| crystal | symmetry | functional | remark | Pugh's ductility index (B/G) | longitudinal wave speed cL [km s⁻¹] | transverse acoustic velocity [km s⁻¹] | average speed of sound [km s⁻¹] | Debye temperature (ΘD) [K] | lower limit of lattice thermal conductivity [W/mK] |
|---|---|---|---|---|---|---|---|---|---|
| Rh3Gd | P63/mmc, hexagonal | r2SCAN | metallic, and in good metals electrons carry most of the heat | 2.73 | 4.85 | 2.41 | 2.70 | 311 | 0.81 |